Computed values

bismuth iron oxide (Bi12FeO20) (I222), evaluated at temperature T = 300 K
functional: r2SCAN+U
κL along a in a single 100 nm grain: 0.79 W/m-K
grain-interior phonon thermal conductivity parallel to b at 100 nm grain size: 0.83 W/m-K
intragrain lattice thermal conductivity along c for a grain size of 100 nm: 0.87 W/m-K

MnTiGeO6 (P4_2nm), evaluated at temperature T = 300 K
functional: r2SCAN+U
κL along a in a single 100 nm grain: 10 W/m-K
grain-interior phonon thermal conductivity parallel to b at 100 nm grain size: 10 W/m-K
intragrain lattice thermal conductivity along c for a grain size of 100 nm: 12 W/m-K

mullite-type NdMn2O5, evaluated at temperature T = 600 K
functional: r2SCAN+U
κL along a in a single 100 nm grain: 3.0 W/m-K
grain-interior phonon thermal conductivity parallel to b at 100 nm grain size: 4.2 W/m-K
intragrain lattice thermal conductivity along c for a grain size of 100 nm: 5.1 W/m-K

defect-spinel Al2S3, evaluated at temperature T = 300 K
functional: r²SCAN
κL along a in a single 100 nm grain: 3.9 W/m-K
grain-interior phonon thermal conductivity parallel to b at 100 nm grain size: 3.9 W/m-K
intragrain lattice thermal conductivity along c for a grain size of 100 nm: 3.1 W/m-K

copper chromium hafnium sulfide (CuCrHfS4) (Imma), evaluated at temperature T = 600 K
functional: r²SCAN
κL along a in a single 100 nm grain: 2.2 W/m-K
grain-interior phonon thermal conductivity parallel to b at 100 nm grain size: 2.2 W/m-K
intragrain lattice thermal conductivity along c for a grain size of 100 nm: 1.4 W/m-K

columbite-type MgV2O6 (Pbcn), evaluated at temperature T = 600 K
functional: r²SCAN
κL along a in a single 100 nm grain: 2.4 W/m-K
grain-interior phonon thermal conductivity parallel to b at 100 nm grain size: 2.1 W/m-K
intragrain lattice thermal conductivity along c for a grain size of 100 nm: 3.9 W/m-K

Ca4N2S (Cmcm), evaluated at temperature T = 300 K
functional: r²SCAN
κL along a in a single 100 nm grain: 4.7 W/m-K
grain-interior phonon thermal conductivity parallel to b at 100 nm grain size: 2.6 W/m-K
intragrain lattice thermal conductivity along c for a grain size of 100 nm: 2.8 W/m-K

LaMnOTe2 (C2/m), evaluated at temperature T = 300 K
functional: r²SCAN
remark: metallic, and in good metals electrons carry most of the heat; the lattice part leaves out scattering by electrons, so may be too high
κL along a in a single 100 nm grain: 1.3 W/m-K
grain-interior phonon thermal conductivity parallel to b at 100 nm grain size: 2.8 W/m-K
intragrain lattice thermal conductivity along c for a grain size of 100 nm: 0.95 W/m-K

zinc nickel oxide (ZnNi2O4) (I4_1/a), evaluated at temperature T = 300 K
functional: r2SCAN+U
κL along a in a single 100 nm grain: 10 W/m-K
grain-interior phonon thermal conductivity parallel to b at 100 nm grain size: 10 W/m-K
intragrain lattice thermal conductivity along c for a grain size of 100 nm: 11 W/m-K

Gd2SiO4Te (Pbcm), evaluated at temperature T = 300 K
functional: r²SCAN
κL along a in a single 100 nm grain: 1.9 W/m-K
grain-interior phonon thermal conductivity parallel to b at 100 nm grain size: 2.6 W/m-K
intragrain lattice thermal conductivity along c for a grain size of 100 nm: 1.6 W/m-K

CaY2Te4 (Imma), at 600 K
functional: r2SCAN+rVV10
κL along a in a single 100 nm grain: 1.5 W/m-K
grain-interior phonon thermal conductivity parallel to b at 100 nm grain size: 1.0 W/m-K
intragrain lattice thermal conductivity along c for a grain size of 100 nm: 1.3 W/m-K

magnesium tantalum nitride (Mg2TaN3) (Cmc2_1), evaluated at temperature T = 600 K
functional: r²SCAN
κL along a in a single 100 nm grain: 7.0 W/m-K
grain-interior phonon thermal conductivity parallel to b at 100 nm grain size: 7.2 W/m-K
intragrain lattice thermal conductivity along c for a grain size of 100 nm: 11 W/m-K

Mn2SiS4 olivine, evaluated at temperature T = 600 K
functional: r²SCAN
κL along a in a single 100 nm grain: 0.85 W/m-K
grain-interior phonon thermal conductivity parallel to b at 100 nm grain size: 1.1 W/m-K
intragrain lattice thermal conductivity along c for a grain size of 100 nm: 1.4 W/m-K

Al2Se2S (C2/m), evaluated at temperature T = 300 K
functional: r2SCAN+rVV10
κL along a in a single 100 nm grain: 0.59 W/m-K
grain-interior phonon thermal conductivity parallel to b at 100 nm grain size: 5.6 W/m-K
intragrain lattice thermal conductivity along c for a grain size of 100 nm: 3.6 W/m-K

BaSrMgSbP (Cmc2_1), evaluated at temperature T = 300 K
functional: r2SCAN+rVV10
κL along a in a single 100 nm grain: 3.1 W/m-K
grain-interior phonon thermal conductivity parallel to b at 100 nm grain size: 1.1 W/m-K
intragrain lattice thermal conductivity along c for a grain size of 100 nm: 1.6 W/m-K

strontium calcium sulfide (SrCa5S6) (C2/m), evaluated at temperature T = 600 K
functional: r²SCAN
κL along a in a single 100 nm grain: 3.3 W/m-K
grain-interior phonon thermal conductivity parallel to b at 100 nm grain size: 3.1 W/m-K
intragrain lattice thermal conductivity along c for a grain size of 100 nm: 3.5 W/m-K

barium gadolinium palladium oxide (BaGd2PdO5) (P4/mbm), evaluated at temperature T = 300 K
functional: r²SCAN
κL along a in a single 100 nm grain: 2.4 W/m-K
grain-interior phonon thermal conductivity parallel to b at 100 nm grain size: 2.4 W/m-K
intragrain lattice thermal conductivity along c for a grain size of 100 nm: 2.9 W/m-K

potassium lead oxide (K6Pb2O5) (P-1), evaluated at temperature T = 300 K
functional: r²SCAN
κL along a in a single 100 nm grain: 0.72 W/m-K
grain-interior phonon thermal conductivity parallel to b at 100 nm grain size: 0.85 W/m-K
intragrain lattice thermal conductivity along c for a grain size of 100 nm: 0.83 W/m-K

Y2RhSbO7 (Imma), at 600 K
functional: r²SCAN
κL along a in a single 100 nm grain: 2.7 W/m-K
grain-interior phonon thermal conductivity parallel to b at 100 nm grain size: 3.1 W/m-K
intragrain lattice thermal conductivity along c for a grain size of 100 nm: 2.8 W/m-K

aluminum oxide (Al2O3) (C2/m), evaluated at temperature T = 600 K
functional: r²SCAN
κL along a in a single 100 nm grain: 9.2 W/m-K
grain-interior phonon thermal conductivity parallel to b at 100 nm grain size: 11 W/m-K
intragrain lattice thermal conductivity along c for a grain size of 100 nm: 6.0 W/m-K

HfZr2S6 (C2/m), at 300 K
functional: r2SCAN+rVV10
κL along a in a single 100 nm grain: 1.9 W/m-K
grain-interior phonon thermal conductivity parallel to b at 100 nm grain size: 6.4 W/m-K
intragrain lattice thermal conductivity along c for a grain size of 100 nm: 3.0 W/m-K

ZnTi(BO3)2 (P21/c), at 600 K
functional: r²SCAN
κL along a in a single 100 nm grain: 2.1 W/m-K
grain-interior phonon thermal conductivity parallel to b at 100 nm grain size: 1.7 W/m-K
intragrain lattice thermal conductivity along c for a grain size of 100 nm: 2.2 W/m-K

AgZn2GaS4 (I-42m), at 300 K
functional: r²SCAN
κL along a in a single 100 nm grain: 2.6 W/m-K
grain-interior phonon thermal conductivity parallel to b at 100 nm grain size: 2.6 W/m-K
intragrain lattice thermal conductivity along c for a grain size of 100 nm: 2.4 W/m-K

CdInSbS (R3m), evaluated at temperature T = 600 K
functional: r2SCAN+rVV10
κL along a in a single 100 nm grain: 1.8 W/m-K
grain-interior phonon thermal conductivity parallel to b at 100 nm grain size: 1.8 W/m-K
intragrain lattice thermal conductivity along c for a grain size of 100 nm: 1.4 W/m-K